formula  symmetry  theory  result
Rb2BeVS4  Fddd  r2SCAN+rVV10  nearest neighbours (Be–S) 2.13 Å; nearest neighbours (V–S) 2.20 Å; nearest neighbours (Rb–S) 3.40 Å
CaCo3Rh4O12  Im-3  r2SCAN+U  nearest neighbours (Co–O) 1.86 Å; nearest neighbours (Rh–O) 2.00 Å; nearest neighbours (Ca–O) 2.66 Å
CaCrAl11  C2/m  r²SCAN  nearest neighbours (Al–Al) 2.61 Å; nearest neighbours (Cr–Al) 2.61 Å; nearest neighbours (Ca–Al) 3.26 Å
RbBeInF6  P21/m  r²SCAN  nearest neighbours (Be–F) 1.53 Å; nearest neighbours (In–F) 2.14 Å; nearest neighbours (Rb–F) 2.79 Å
C8H2Ni2O6  R-3  r2SCAN+rVV10  nearest neighbours (H–C) 1.08 Å; nearest neighbours (C–O) 1.26 Å; nearest neighbours (C–C) 1.39 Å; nearest neighbours (Ni–O) 1.97 Å
Ni3FeSe4  P-43m  r²SCAN  nearest neighbours (Ni–Se) 2.33 Å; nearest neighbours (Fe–Se) 2.35 Å
KCr5O8  C2/m  r2SCAN+U  nearest neighbours (Cr–O) 1.93 Å; nearest neighbours (K–O) 2.82 Å
Y(SeH)Se  Pmn2_1  r2SCAN+rVV10  nearest neighbours (H–Se) 1.47 Å; nearest neighbours (Y–Se) 2.82 Å
SrCaAg  C2/m  r²SCAN  nearest neighbours (Ca–Ag) 3.17 Å; nearest neighbours (Sr–Ag) 3.40 Å
RbSrVCl6  P312  r2SCAN+U+rVV10  nearest neighbours (V–Cl) 2.40 Å; nearest neighbours (Sr–Cl) 2.87 Å; nearest neighbours (Rb–Cl) 3.23 Å
γ′-Ni3Al  -  r²SCAN  nearest neighbours (Ni–Al) 2.49 Å; nearest neighbours (Ni–Ni) 2.49 Å
Bi12SiO20  I23  r²SCAN  nearest neighbours (Si–O) 1.65 Å; nearest neighbours (Bi–O) 2.08 Å
MnRh8Pt2  C2/m  r²SCAN  nearest neighbours (Rh–Rh) 2.65 Å; nearest neighbours (Mn–Rh) 2.67 Å; nearest neighbours (Rh–Pt) 2.69 Å
4H-ZnSe  P63mc  r²SCAN  nearest neighbours (Zn–Se) 2.45 Å
V3CrMn  Cmcm  r²SCAN  nearest neighbours (V–Cr) 2.51 Å; nearest neighbours (V–Mn) 2.52 Å
LiBiInO4  Imma  r²SCAN  nearest neighbours (Li–O) 2.09 Å; nearest neighbours (In–O) 2.18 Å; nearest neighbours (Bi–O) 2.23 Å
RhPd4Zn5  P4/mmm  r²SCAN  nearest neighbours (Rh–Zn) 2.58 Å; nearest neighbours (Pd–Zn) 2.61 Å
CuGaI2Br2  P1  r2SCAN+rVV10  nearest neighbours (Ga–Br) 2.37 Å; nearest neighbours (Cu–Br) 2.46 Å; nearest neighbours (Ga–I) 2.56 Å
HfRh4Zn2In  P4/mmm  r²SCAN  nearest neighbours (Hf–Rh) 2.69 Å; nearest neighbours (Rh–In) 2.69 Å; nearest neighbours (Rh–Zn) 2.69 Å
BaFe2OS2  Pmmn  r²SCAN  nearest neighbours (Fe–O) 1.87 Å; nearest neighbours (Fe–S) 2.31 Å; nearest neighbours (Ba–O) 2.66 Å
CrMnFeSb  F-43m  r²SCAN  nearest neighbours (Cr–Mn) 2.67 Å; nearest neighbours (Cr–Sb) 2.67 Å; nearest neighbours (Mn–Fe) 2.67 Å
TlAgTeO3  Iba2  r2SCAN+rVV10  nearest neighbours (Te–O) 1.88 Å; nearest neighbours (Ag–O) 2.31 Å; nearest neighbours (Tl–O) 2.52 Å
Fe12O13  P1  r2SCAN+U  nearest neighbours (Fe–O) 1.97 Å
BaCaMgP2  Cmc21  r2SCAN+rVV10  nearest neighbours (Mg–P) 2.56 Å; nearest neighbours (Ca–P) 2.88 Å; nearest neighbours (Ba–P) 3.26 Å